ScAgSe₂ in P3̄m1, No. 164, temperature: 300 by Boltzmann equation in r2SCAN -> mean width of the phonons, as a share of their frequency, at 300 K by the Boltzmann equation in r2SCAN 8.70 %
Cu₃TlS₂ in P2₁/c, No. 14 by Boltzmann equation in r2SCAN -> mean width of the phonons, as a share of their frequency, at 300 K by the Boltzmann equation in r2SCAN 25.87 %
Sc₃AsTe₃ in Pm3̄m, No. 221, temperature: 300 by Boltzmann equation in r2SCAN+rVV10 -> mean width of the phonons, as a share of their frequency, at 300 K by the Boltzmann equation in r2SCAN 1.45 %, share of the lattice thermal conductivity that is tunnelling between modes at 300 K by the Boltzmann equation in r2SCAN 3.13 %
ScAsS in Pnma, No. 62, temperature: 300 by Boltzmann equation in r2SCAN -> mean width of the phonons, as a share of their frequency, at 300 K by the Boltzmann equation in r2SCAN 0.95 %, share of the lattice thermal conductivity that is tunnelling between modes at 300 K by the Boltzmann equation in r2SCAN 2.29 %
BiTlSe₂ in R3̄m, No. 166 by Boltzmann equation in r2SCAN -> mean width of the phonons, as a share of their frequency, at 300 K by the Boltzmann equation in r2SCAN 8.77 %
BaN₆ in P2₁/m, No. 11 by Boltzmann equation in r2SCAN -> mean width of the phonons, as a share of their frequency, at 300 K by the Boltzmann equation in r2SCAN 20.88 %